First-principles data

## SrGa2As2 in P2/m, (210) surface
the study of adsorption in HSE06 (starting from r2SCAN's structures) results
adsorption energy of O by HSE06: 0.10 eV
adsorption energy of S by HSE06: -0.41 eV
adsorption energy of O less that of S by HSE06: 0.50 eV